Crystal & Symmetry & System & Theory & Remark & Result \\
\hline
monoclinic Sn$_{3}$WO$_{6}$ & P2$_{1}$/m, #11 & (001) facet & DFT-r2SCAN & - & surface energy σ 0.13 J/m² \\
CaSc2Zr3N6 & C2/m & - & DFT-r2SCAN & - & EFG V$_{zz}$ (Ca) -0.81 ×10²¹ V/m²; asymmetry parameter of the electric field gradient at Ca 0.78; Ca quadrupolar coupling constant C$_{Q}$ (absolute value) 0.803 MHz; highest ν$_{NQR}$(Ca) 0.161 MHz; EFG V$_{zz}$ (Sc) -0.22 ×10²¹ V/m²; asymmetry parameter of the electric field gradient at Sc 0.96 \\
monoclinic CrTiO$_{4}$ & C2/m, #12 & - & r²SCAN+U & - & effective density of states in the valence band at 300 K 1.8e+20 cm^-3; valence-band separation E$_{v1}$ − E$_{v2}$ within the VBM spin channel 0.33 eV; separation of the valence-band edges of the two spin channels 1.38 eV \\
rhombohedral ZnAlPSe & R3m, #160 & In at the Zn position (In$_{Zn}$) & r²SCAN with HSE06 band edges & - & unpaired electron number in the q = +1 state 0.00; unpaired electron number in the q = 0 state 1; unpaired electron number in the q = -1 state 0.00 \\
trigonal Ba$_{3}$CeNi$_{2}$O$_{8}$ & P$\bar{3}$m1, #164 & - & r²SCAN+U & - & in-plane (ab) hole effective mass 6.7 mₑ; hole effective mass along [001] 6.2 mₑ \\
tetragonal MgZrAu$_{2}$ & P4/mmm, #123 & - & DFT-r2SCAN & - & plasma energy 6.31 eV; RMS Fermi velocity 7.80 ×10⁵ m/s; resistivity–mean free path product (ρλ) 10.1 ×10⁻¹⁶ Ω m²; lowest plasma frequency ω$_{p}$ 5.36 eV; ħω_p (max) 6.74 eV; product of resistivity and electron mean free path along the most favourable axis 8.78 ×10⁻¹⁶ Ω m² \\
interface between IrGa and AlN (0001) & - & - & r²SCAN with HSE06 band edges & this method failed its lab check & n-SBH 2.61 eV; p-SBH 3.00 eV \\
triclinic K$_{2}$I$_{3}$Cl & P$\bar{1}$, #2 & - & DFT-PBEsol & doubtful & hole eff. mass (directional harmonic avg.) 0.695 mₑ \\
hexagonal TiAuIn & P6$_{3}$/mmc, #194 & - & DFT-PBEsol & - & elastic stiffness coefficient c$_{33}$ 198.4 GPa; elastic stiffness coefficient c$_{44}$ 38.71 GPa; Drude plasma energy ħω_p averaged over directions 4.096 eV; bare in-plane plasma frequency ω$_{p}$,ab 2.587 eV; free-carrier plasma energy in the c direction 6.079 eV; ρ$_{0λ}$ averaged over transport directions 10.32 10⁻¹⁶ Ω m² \\
tetragonal MgNi$_{4}$S$_{5}$ & I$\bar{4}$, #82 & - & r²SCAN+rVV10 & - & mean atomic volume 17.5 Å^3/atom \\
hexagonal Mg$_{2}$CoSn & P6$_{3}$/mmc, #194 & +2% uniaxial strain along [11-20] & DFT-PBEsol & - & lowest zone-centre optic mode frequency (negative when imaginary) 79.27 1/cm \\
monoclinic Co$_{2}$Fe$_{3}$ & C2/m, #12 & -2.4% biaxial strain in the (001) plane & PBEsol+DMFT & - & highest long-lived on-site d-electron moment in the paramagnetic (PM) phase 2.038 μB; largest equal-time local magnetic moment of any d shell 2.479 μB \\
rhombohedral Mn$_{6}$SbO$_{12}$ & R$\bar{3}$, #148 & at 300 K & r²SCAN+U & - & cutoff frequency for 50% of the phonon heat transport in 100 nm grains 67 1/cm; cutoff frequency for 90% of the phonon heat transport in 100 nm grains 223 1/cm \\
triclinic C$_{22}$H$_{12}$Cl$_{2}$N$_{2}$O & P$\bar{1}$, #2 & - & r²SCAN+rVV10 & - & average electron effective mass 5.50 mₑ \\
monoclinic CuAlTeS & Cc, #9 & p-type transport & HSE06+SOC & - & peak thermoelectric power factor per relaxation time at 300 K for a thermopower magnitude of 100 μV/K or more 4.3 ×10¹⁰ W/(m K² s) \\
La3MnFeS7 & P63 & - & DFT-HSE06 & - & high-frequency dielectric constant 6.72; refractive index n 2.59; linear birefringence 0.013; normal-incidence reflectivity from ε$_{∞}$ 0.197; electronic part of the polarisability (α$_{el}$) 43.0 Å³ per formula unit \\
cubic Ca (110)/orthorhombic CaNb$_{2}$O$_{4}$ (100) interface & - & - & r²SCAN+rVV10 & this method failed a lab check: work of separation & work of separation W$_{sep}$ 1.31 J/m² \\
rhombohedral ScIn$_{2}$CrS$_{6}$ & R3, #146 & - & DFT-HSE06 & - & calculated direct band gap 2.46 eV \\
monoclinic La$_{4}$PtTe$_{2}$S & P2/m, #10 & - & r²SCAN+rVV10 & - & CIELAB lightness L* 51; colour parameter a* 9; b* -13; C* value in CIELAB color space 16 \\
monoclinic K$_{2}$TaCl$_{4}$F$_{2}$ & C2/m, #12 & - & r²SCAN+rVV10 & - & average electron effective mass 12.00 mₑ \\
rhombohedral Y$_{2}$(CN$_{2}$)$_{3}$ & R$\bar{3}$c, #167 & Hf at the Y position (Hf$_{Y}$) & DD-RSH-CAM & further charges may be stable & transition level (-/+) above E$_{v}$ 5.29 eV; transition level (-/+) below E$_{c}$ 1.46 eV; transition level (3-/-) above E$_{v}$ 6.13 eV; transition level (3-/-) below E$_{c}$ 0.62 eV \\
orthorhombic Ti$_{4}$CN$_{2}$ & Cmmm, #65 & - & linear response in r²SCAN & - & total EPC strength 0.26 \\
tetragonal Ba$_{2}$Al$_{7}$Sn & P$\bar{4}$m2, #115 & on the lattice of Ba2Al7Ge & DFT-PBEsol & - & density of states within about 0.2 eV of the Fermi energy 0.252 states/eV per atom \\
hexagonal Ta$_{2}$W$_{2}$MoN$_{5}$ & P$\bar{6}$m2, #187 & Hf at the Ta position (Hf$_{Ta}$), 1 in 8 & DFT-r2SCAN & doubtful: the cells may differ in a second way, such as a distortion that only some of them made, so their differences needn't come from the stated change & substitutional energy -1.49 eV \\